formula  space group  theory  result
LiGeF5  C2/c  DFT (r2SCAN)  11 component of the elastic stiffness tensor in Voigt notation 56.5 GPa; 12 component of the elastic stiffness tensor in Voigt notation 24.5 GPa; 13 component of the elastic stiffness tensor in Voigt notation 33.4 GPa; 22 component of the elastic stiffness tensor in Voigt notation 14.8 GPa; 23 component of the elastic stiffness tensor in Voigt notation 15.5 GPa; 33 component of the elastic stiffness tensor in Voigt notation 104 GPa
Ca2Rh5GaSi2  P4/mbm  DFT (r2SCAN)  average atomic basin volume of calcium from Bader analysis 11.9 Å3; average atomic basin volume of rhodium from Bader analysis 19.8 Å3; average atomic basin volume of gallium from Bader analysis 14.0 Å3; average atomic basin volume of silicon from Bader analysis 10.5 Å3
Ti2AlB2  P-6m2  DFT (r2SCAN)  density ρ 3.99 g/cm³; energy relative to competing phases 17 meV per atom; cohesion energy 5.90 eV atom⁻¹; density of states at the Fermi energy 0.30 per eV per atom
NaLi2Ba3H9  P-3m1  DFT (r2SCAN)  EFG V_zz (Na) -0.101 ×10²¹ V/m²; sodium electric field gradient (EFG) asymmetry parameter 0.00; Na quadrupolar coupling constant C_Q (absolute value) 0.254 MHz; highest nuclear quadrupole resonance frequency of sodium 0.127 MHz; EFG V_zz (Li) 0.006 ×10²¹ V/m²; lithium electric field gradient (EFG) asymmetry parameter 0.00